First-principles data

r2SCAN+rVV10 predicts that C22H12Cl2N2O (P-1, #2) has a mh* (19° from b) of 33 m0 and an effective mass of holes at 21° to the a-axis of 45 m0. r2SCAN with HSE06 band edges predicts that substitutional Fe on the Mg site in MgSiAsP (Cc, #9) (optimal growth conditions for forming the defect) has an E_form (EF at midgap) of 1.12 eV.